crystal, symmetry, case, method, result
CdI2-type hafnium(IV) telluride, -, at 600 K, r2SCAN+rVV10, median speed of heat-carrying phonons along the lowest-κ direction 0.98 km s⁻¹; median phonon scattering time for heat-carrying modes in the direction of poorest heat conduction 43 ps
orthorhombic HgP2, "Pna21, No. 33", at 300 K, r²SCAN, median v_g of heat-carrying phonons 1.8 km s⁻¹
rhombohedral AlScZn3O6, "R3m, No. 160", at 300 K, r²SCAN, median speed of heat-carrying phonons along the highest-κ direction 2.3 km s⁻¹; κ-weighted median phonon lifetime for transport along the most conductive direction 18 ps
stillwellite-type barium borophosphate, -, at 300 K, r²SCAN, median speed of heat-carrying phonons along the lowest-κ direction 2.0 km s⁻¹; median phonon scattering time for heat-carrying modes in the direction of poorest heat conduction 8.7 ps
Cr2Te2BrCl, Pmm2, at 600 K, r2SCAN+rVV10, median speed of heat-carrying phonons along the lowest-κ direction 1.2 km s⁻¹; median phonon scattering time for heat-carrying modes in the direction of poorest heat conduction 35 ps
monoclinic V4SnO12, "C2, No. 5", at 300 K, r²SCAN, median v_g of heat-carrying phonons 2.0 km s⁻¹
Cs3GdSb2O6, P-3m1, at 600 K, r²SCAN, median speed of heat-carrying phonons along the highest-κ direction 1.7 km s⁻¹; κ-weighted median phonon lifetime for transport along the most conductive direction 7.7 ps
VS3, P21/m, at 300 K, r2SCAN+rVV10, median speed of heat-carrying phonons along the lowest-κ direction 1.7 km s⁻¹; median phonon scattering time for heat-carrying modes in the direction of poorest heat conduction 35 ps
WMoSe2S2, P-3m1, at 600 K, r2SCAN+rVV10, median speed of heat-carrying phonons along the highest-κ direction 2.5 km s⁻¹; κ-weighted median phonon lifetime for transport along the most conductive direction 26 ps
BaGaAsO, P63mc, at 300 K, r²SCAN, median speed of heat-carrying phonons along the lowest-κ direction 1.9 km s⁻¹; median phonon scattering time for heat-carrying modes in the direction of poorest heat conduction 23 ps
orthorhombic PdK2Se2, "Immm, No. 71", at 300 K, r2SCAN+rVV10, median speed of heat-carrying phonons along the lowest-κ direction 1.5 km s⁻¹; median phonon scattering time for heat-carrying modes in the direction of poorest heat conduction 13 ps
orthorhombic Fe2CsSe3, "Cmcm, No. 63", at 300 K, r2SCAN+rVV10, median speed of heat-carrying phonons along the highest-κ direction 1.2 km s⁻¹; κ-weighted median phonon lifetime for transport along the most conductive direction 5.2 ps
Cs2NaScP2, Ibam, at 600 K, r2SCAN+rVV10, median speed of heat-carrying phonons along the highest-κ direction 1.6 km s⁻¹; κ-weighted median phonon lifetime for transport along the most conductive direction 2.6 ps
RbCr5Se8, C2/m, at 600 K, r²SCAN, median speed of heat-carrying phonons along the lowest-κ direction 1.3 km s⁻¹; median phonon scattering time for heat-carrying modes in the direction of poorest heat conduction 7.3 ps
K2Mg(H2P2O7)2·2H2O, P-1, at 300 K, r²SCAN, median v_g of heat-carrying phonons 2.1 km s⁻¹
monoclinic ZrAsO4, "Cm, No. 8", at 300 K, r²SCAN, median speed of heat-carrying phonons along the highest-κ direction 2.3 km s⁻¹; κ-weighted median phonon lifetime for transport along the most conductive direction 6.6 ps